## MnCo₂ (I4/mmm), double counting: fixed, kelvin: 600
PBEsol+DMFT at 600 K with a fixed double counting results
relative DMFT spectral weight of the magnetic ions at the poorer gap edge (taken as 0 for no gap or a gap set by a wide band): 0.0 %

## zinc-blende GaP (F4̄3m), (001)-plane biaxial strain: -0.8%
PET-OMAD-S (machine-learned potential) results
E_strained − E_unstrained: 1.039 meV per atom
mean biaxial stress (tension positive): -1.016 GPa

## CsHfIO₆ (P2/c)
r²SCAN+rVV10 results
min. optical phonon freq.: 34 cm^-1
max. Gamma-point phonon frequency (incl. LO/TO splitting): 897 cm^-1

## TlNbO4 (P2/c), start: r²SCAN
GW (G0W0@r²SCAN) results
theoretical bandgap energy: 3.54 eV

## vacancy-ordered double perovskite Rb₂SnBr₆ (Fm3̄m)
hybrid DFT (HSE06) results
theoretical bandgap energy: 2.23 eV

## Na₂NiO₂ (Immm)
DFT (r2SCAN) results
magnetic moment: 0.00 μ_B/atom

## ThNBr (P4/nmm)
r²SCAN, of the electrons alone, at long wavelengths results
remark: relaxed again to a c axis 8% longer than its try's
refractive index: 2.320
refractive index anisotropy (Δn): 0.246

## AlSiS₃ (C2/m)
r²SCANh results
V/N: 20.0 Å³ per atom

## CrNiB (Cmcm)
DFT (r2SCAN) results
bulk elastic modulus: 205 GPa

## Ba₂ScBi₆ (Fm3̄m)
r²SCAN+rVV10 results
magnetic moment: 0.06 μ_B/atom

## Rb₃Nd₂Ag₃O₆ (R3̄)
DFT (r2SCAN) results
density ρ: 5.32 g/cm^3
signed distance to the hull of all other phases (positive above): 72 meV per atom

## LiGaBr4 (P21/c)
r²SCAN+rVV10 results
CBM effective mass: 0.62 mₑ